| Formula | Symmetry | Theory | Result |
|---|---|---|---|
| AsIrSr | No. 194 | HSE06 hybrid DFT | unit-cell volume (6 atoms) 139.3 Å³ |
| Hg3S2Te | No. 9 | r2SCAN meta-GGA | unit cell volume 693.6 Å³; number of atoms in the cell 24 |